When Rb2AuH5 in I4mm (+3.6% biaxial strain in the (001) plane, other dimensions held) is calculated with PET-MAD-S 1.6+D3(BJ) (machine-learned potential) (remark: without LO-TO splitting), the highest zone-center phonon frequency is 2106 cm-1.
We ran r2SCAN+U on La3CoGa2O9 in P-3m1 (remark: has imaginary modes; without LO-TO splitting) and found that its highest zone-center phonon frequency is 804 cm-1.
We ran GGA-PBEsol on BaMg2Si2O7 in C2/c (remark: without LO-TO splitting) and found that its highest zone-center phonon frequency is 1013 cm-1.
We ran SevenNet-0 (machine-learned potential) on Ba5Bi2O2 in P4/mmm (remark: without LO-TO splitting) and found that its highest zone-center phonon frequency is 292 cm-1.
When VGeP in P4/nmm (on the lattice of TaGeP) is calculated with GGA-PBEsol (remark: without LO-TO splitting), the highest zone-center phonon frequency is 338 cm-1.
We ran PET-OMat-S+D3(BJ) (machine-learned potential) on K2CdCl2Br2 in I4/mmm (remark: without LO-TO splitting) and found that its highest zone-center phonon frequency is 259 cm-1.
When ScRhZn4 in F-43m is calculated with r²SCAN (remark: without LO-TO splitting), the highest zone-center phonon frequency is 342 cm-1.
When NaAg4Cl5 in I4/mmm (-0.75% uniaxial strain along [001]) is calculated with GFN1-xTB (tight binding) (remark: without LO-TO splitting), the highest zone-center phonon frequency is 236 cm-1.